Calculated properties

α-Zr₂N₂S, neutral N vacancy, N-rich by DFT (r2SCAN) → defect formation energy without geometry optimisation 3.39 eV
fergusonite LuNbO₄ in C2/c, neutral O vacancy, site 8f at 0.25 0.03 0.79, O-rich by DFT (r2SCAN) → defect formation energy without geometry optimisation 6.23 eV, change in net magnetic moment 0.0 μ_B
Ba₃SbBO₃ in P6₃/mmc, neutral Ba vacancy, site 4f at 1/3 2/3 0.61, Ba-rich by r2SCAN+rVV10 → defect formation energy without geometry optimisation 5.89 eV, change in net magnetic moment 2 μ_B
CaRh2B2 in Fddd, neutral Rh vacancy, Rh-rich by DFT (r2SCAN) → defect formation energy without geometry optimisation 4.26 eV, change in net magnetic moment 0.0 μ_B
Zr₄Ni₂N in Fd3̄m, neutral Zr vacancy, site 48f at 0.44 0.12 0.12, Zr-rich by DFT (r2SCAN) → defect formation energy without geometry optimisation 4.22 eV
CuZnTi(PO₄)₃ in R3c, neutral Cu vacancy, Cu-rich by DFT (r2SCAN) (remark: ends as Zn on Cu's site beside a vacancy of Zn) → defect formation energy without geometry optimisation 7.30 eV, change in net magnetic moment 1 μ_B
GeNb₃S₆ in P6₃/mcm, neutral Nb vacancy, site 2a at 0 0 0.25, Nb-rich by DFT (r2SCAN) → defect formation energy without geometry optimisation 6.43 eV, change in net magnetic moment 0.0 μ_B
Zr₃SiO₈ in I4̄2m, neutral O vacancy, site 8i at 0.2 0.2 0.42, O-rich by DFT (r2SCAN) → defect formation energy without geometry optimisation 6.52 eV, change in net magnetic moment 0.0 μ_B
La2Rh3Si5 in Ibam, neutral Si vacancy, site 4b at 0.5 0 0.25, Si-rich by DFT (r2SCAN) → defect formation energy without geometry optimisation 1.96 eV, change in net magnetic moment 0.0 μ_B
Ba5Al5Sn in P-6m2, neutral Ba vacancy, site 2i at 2/3 1/3 0.2, Ba-rich by DFT (r2SCAN) → defect formation energy without geometry optimisation 2.26 eV
Ba₂GaTaO₆ in Fm3̄m, neutral Ga vacancy, Ga-rich by DFT (r2SCAN) → defect formation energy without geometry optimisation 11.38 eV, change in net magnetic moment 1 μ_B
Cu₈Si in I4/mmm, neutral Si vacancy, Si-rich by DFT (r2SCAN) → defect formation energy without geometry optimisation 1.19 eV, change in net magnetic moment 0.0 μ_B